Computed values

With r²SCAN, we obtain for Ta6Ga5 (space group No. 194) a mean Ta Bader volume of 16.5 Å³ and a mean Ga Bader volume of 17.4 Å³.
Calculations on the In0.5Al0.0625Ga0.4375As0.8125Sb0.1875/In0.125Al0.875As0.8125Sb0.1875 heterojunction on a (001) InP substrate with HSE06+SOC yield a conduction band offset ΔEc (positive if lower in In0.5Al0.0625Ga0.4375As0.8125Sb0.1875) of 0.681 eV, a valence band offset ΔEv (positive if lower in In0.125Al0.875As0.8125Sb0.1875) of 0.390 eV, a calculated Eg(In0.5Al0.0625Ga0.4375As0.8125Sb0.1875) of 0.556 eV and a calculated Eg(In0.125Al0.875As0.8125Sb0.1875) of 1.628 eV.